Calculated properties

Calculations on δ-Eu2Si2O7 (Pnma) with DFT (r2SCAN) yield an electron DOS mass mde of 15 m_0, a conduction-band effective DOS at 300 K of 1.5e+21 cm^-3, a spacing of the two lowest conduction bands in the spin channel of the CBM of 0.00 eV, an energy offset to the CBM of the other spin channel of 3.85 eV, a mh of 2.8 m_0 and a hole DOS mass mdh of 2.8 m_0.
With r2SCAN+rVV10, we obtain for RbCd2PuCl8 (rubidium cadmium plutonium chloride) (P-1) an electron DOS mass mde of 18 m_0, a conduction-band effective DOS at 300 K of 2e+21 cm^-3, a spacing of the two lowest conduction bands in the spin channel of the CBM of 0.02 eV, an energy offset to the CBM of the other spin channel of 1.02 eV, a hole DOS mass mdh of 20 m_0 and a 300 K effective density of valence-band states NV of 2.3e+21 cm^-3.
Calculations on BaYCuS3 (barium yttrium copper sulfide) (Cmcm) with DFT (r2SCAN) yield an electron DOS mass mde of 0.66 m_0, a conduction-band effective DOS at 300 K of 1.4e+19 cm^-3, a splitting between the lowest and second-lowest conduction bands of 0.51 eV, a mh of 1.0 m_0, a hole DOS mass mdh of 1.1 m_0 and a 300 K effective density of valence-band states NV of 3e+19 cm^-3.